DFT results

Within BEEF-vdW, orthorhombic Cu$_2$CdZrTe$_4$ (Aem2) is found to have an E$_{form}$ of -0.29 eV per atom.
Within HSE06, SrRuTeO6 (P312) is found to have an ε$_{inf}$ of 3.94, a refractive index n of 1.99, a refractive index anisotropy (Δn) of 0.381, a reflectivity below the band gap of 0.109 and a clamped-ion polarisability of 15.1 Å³ per formula unit.
Within r2SCAN, hexagonal ScGaO$_3$ (P6$_3$cm) (at 300 K) is found to have a cubic force at classical thermal amplitudes (% of harmonic) of 15, a percentage of the inverse lifetime of heat-carrying phonons due to four-phonon collisions of 3 and a coherences' conductivity κ$_C$ as a percentage of total lattice thermal conductivity of 6.
Within r2SCAN, monoclinic Na$_3$AgSn$_2$O$_6$ (C2/m) is found to have an electron band mass of 0.32 m_0.
rhombohedral Sr$_8$Ir$_4$CoCu$_3$ (R3m) was studied in SevenNet-0 (machine-learned potential) (remark: without LO-TO splitting), where its highest Γ-point phonon frequency equals 203 1/cm.
S$_{N}$ in orthorhombic Mg$_2$VN$_3$ (Cmc2$_1$) (site 8b at 0.15 0.18 0.58) was studied in r²SCAN with HSE06 band edges (remark: further charges may be stable), where its (+1/0) thermodynamic transition level above the valence band edge equals 2.27 eV and its (+1/0) thermodynamic transition level below the conduction band edge equals 0.79 eV.
Within HSE06, rhombohedral KPrTe$_2$ (R$\bar{3}$m) is found to have a σ$_a$/τ (undoped, 900 K) of 0.00012 ×10¹⁸ per Ω m s and an undoped electrical conductivity over relaxation time along the c axis at 900 K of 4.4e-05 ×10¹⁸ per Ω m s.
Within PET-MAD-S 1.6 (machine-learned potential), YCu3Zn2 (Cmmm) is found to have a lowest q = 0 optical phonon frequency ν$_{opt}$ (minus sign if imaginary) of 76.83 1/cm.
Free carriers (electrons) in tetragonal IrTaO$_4$ (I4$_1$md) was studied in r²SCAN with spin–orbit coupling (remark: The undoped crystal's own electrons and holes change the coefficient by 10 μV/K or more up to 10¹⁸ per cm³ at 900 K, and the second set's often at heavier doping and lower temperature too. Those values hang on the gap, and on giving electrons and holes the same relaxation time. r2SCAN usually makes a gap too narrow. HSE06 gives these bands a gap of 2.34 eV), where its S (600 K, doping 1e+18 cm⁻³) equals -717 μV/K, its S (600 K, doping 1e+19 cm⁻³) equals -519 μV/K, its S (600 K, doping 1e+20 cm⁻³) equals -323 μV/K and its S (600 K, doping 1e+21 cm⁻³) equals -152 μV/K.
trigonal BiSb$_3$SiTe$_3$ (P$\bar{3}$1m) (no spin) was studied in r²SCAN+rVV10, where its density ρ equals 6.02 g/cm³, its atomisation energy per atom equals 3.02 eV per atom and its density of states at the Fermi energy equals 0.006 per eV per atom.
Within r2SCAN, orthorhombic SrPd$_3$Sb (Imma) is found to have a resistivity × MFP, worst axis of 29.5 ×10⁻¹⁶ Ω m².
Within r²SCAN+rVV10, ZnBeTe2 (Pmc21) is found to have an E$_{form}$ of -0.48 eV per atom.
Within r2SCAN, CrZr4O8 (P21212) is found to have an energy of the lowest non-ferromagnetic order relative to the ferromagnetic state of -563 meV per magnetic atom.
Within MS2, monoclinic CdHfSiO$_5$ (C2/c) (remark: doubtful: it includes the strain energy of another functional's geometry) is found to have an E$_{form}$ of -2.76 eV per atom.
monoclinic GaIn$_3$As$_2$PSb (Cm) was studied in LDA, where its lowest q = 0 optical phonon frequency ν$_{opt}$ (minus sign if imaginary) equals 48.56 1/cm.
orthorhombic Y$_2$Zn$_2$Ge$_3$ (Cmcm) was studied in r2SCAN, where its number of 4p electrons per germanium atom in filled states equals 3.3 and its band center ε_4p − E$_F$ of occupied Ge states equals -3.34 eV.
Within r²SCAN+rVV10, trigonal W$_3$MoTe$_2$Se$_2$S$_4$ (P3m1) is found to have an interband threshold energy E$_{ib}$ of 0.99 eV, a solar absorptance of an opaque sample of 61 %, a daylight transmittance of a 10 nm film of 33 %, a hyperbolic bandwidth of 0.00 eV and a mean ε2 over 800–2500 nm (interband only, no Drude term) of 1.3.
orthorhombic NaYb(CO$_3$)$_2$ (Pmc2$_1$) was studied in r2SCAN, where its hole effective mass along the a axis equals 1.6 m_0, its hole mass along the b-axis equals 8.7 m_0 and its m*$_h$,∥c equals 17 m_0.
Within r2SCAN, triclinic Ge$_3$Si$_{13}$ (P1) is found to have a frequency of the highest polar LO mode of 507 1/cm.
cubic La$_6$FeBi$_2$ (Fm$\bar{3}$m) was studied in r²SCAN+rVV10, where its electric field gradient (EFG) V$_{zz}$ at lanthanum nuclei equals 10.2 ×10²¹ V/m², its asymmetry parameter of the electric field gradient at La equals 0.00, its La quadrupolar coupling constant C$_Q$ (absolute value) equals 50.8 MHz, its highest La NQR frequency equals 10.9 MHz, its electric field gradient (EFG) V$_{zz}$ at iron nuclei equals 0.00 ×10²¹ V/m² and its electric field gradient (EFG) V$_{zz}$ at bismuth nuclei equals 0.00 ×10²¹ V/m².
monoclinic MgMn$_2$Cl$_6$ (C2/m) was studied in CAM-B3LYP (remark: not the ground state), where its theoretical E$_{gap}$ equals 7.71 eV.
Within PBEsol, tetragonal Cs$_2$SrF$_4$ (I4/mmm) is found to have a K$_0$ of 33 GPa.
monoclinic InHfTe$_3$ (C2/m) was studied in r²SCAN+rVV10, where its cell volume per atom equals 33.1 Å^3/atom.
orthorhombic YRhZn (Cmcm) was studied in r2SCAN, where its L* (CIELAB colour) equals 75, its CIELAB a* (+ red, − green) equals 3, its CIELAB b* equals 2 and its CIELAB chroma equals 3.
Within r2SCAN, NaBi3O4At2 (Amm2) is found to have a m$_e$* (DOS) of 0.45 m_0, a conduction-band effective DOS at 300 K of 7.6e+18 cm⁻³, a spacing of the two lowest CBs of 0.48 eV, a valence-band hole effective mass of 0.79 m_0, a density of states effective mass of holes of 2.3 m_0 and a VB effective density of states at 300 K of 8.5e+19 cm⁻³.
trigonal bismuth manganese oxynitrate (P312) was studied in r²SCAN+U+rVV10, where its energy above hull (E$_{hull}$) equals 0.0 meV per atom, its density ρ equals 6.58 g/cm³ and its energy of formation including the spin-orbit interaction equals -1.472 eV per atom.
Within MACE-MPA-0 (machine-learned potential), hexagonal aluminum antimonide (P6$_3$/mmc) (+2% biaxial strain in the (0001) plane) is found to have a lowest q = 0 optical phonon frequency ν$_{opt}$ (minus sign if imaginary) of 93.35 1/cm.
trigonal Sn$_4$ZrS$_4$Se$_6$ (P3m1) was studied in PET-OMAD-S+D3(BJ) (machine-learned potential), where its lowest q = 0 optical phonon frequency ν$_{opt}$ (minus sign if imaginary) equals 18.49 1/cm.
orthorhombic BaMg$_2$O$_3$ (Immm) was studied in r2SCAN, where its mean on-site force constant Φ$_{ii}$ of Ba equals 108 N/m, its mean on-site force constant Φ$_{ii}$ of Mg equals 191 N/m and its mean on-site force constant Φ$_{ii}$ of O equals 153 N/m.
Within r2SCAN, NaZnAsO4 (P63) is found to have a mean Na Bader volume of 9.0 Å^3, a mean Zn Bader volume of 11.0 Å^3, a mean As Bader volume of 7.7 Å^3 and a mean O Bader volume of 16.9 Å^3.
orthorhombic CaCu$_3$Al$_5$ (Cmcm) was studied in r2SCAN, where its unscreened Drude plasma energy equals 4.49 eV, its lowest bare plasma energy over all polarisations equals 3.76 eV, its lowest plasmon energy equals 14.31 eV, its plasmonic quality factor −ε$_1$/ε$_2$ at 633 nm equals 0.15, its solar absorptance of an opaque sample equals 35 % and its daylight transmittance of a 10 nm film equals 17 %.
monoclinic ZnCrSnF$_6$ (Cc) was studied in r²SCAN+U, where its energy above hull (E$_{hull}$) equals 106 meV per atom, its density ρ equals 4.19 g/cm³ and its energy of formation including the spin-orbit interaction equals -2.514 eV per atom.